Calculated properties

At the HSE06 level, orthorhombic AlGdO₃ shows a cell volume V (Z = 4) of 207.0 Å³.

According to r²SCAN, Nb₂PbO₆ (P3̄1m, No. 162) has a cell volume V (9 atoms) of 130.3 Å³.

According to PBEsol, PbBeSb₂ (I4̄2d, No. 122) has a cell volume V (Z = 4) of 458.3 Å³.

According to r²SCAN, NiTi₂B₂ (P4/mbm, No. 127) has a cell volume V of 103.4 Å³ and a number of formula units Z of 2.

At the PBEsol level, MnNb₂ (I4/mmm, No. 139) shows a cell volume V (6 atoms) of 91.12 Å³.

According to MACE-MPA-0 (machine-learned potential), Te2SeSO8 (Cm) has a cell volume V (24 atoms) of 394.4 Å³.

According to SG4, Ge₄RuP₄ (P1, No. 1) has a cell volume V of 159.4 Å³, a number of formula units Z of 1 and a volume per atom of 17.71 Å³.

According to r²SCAN, CoNi₄Te₈ (P3̄m1, No. 164) has a cell volume V (13 atoms) of 285.2 Å³.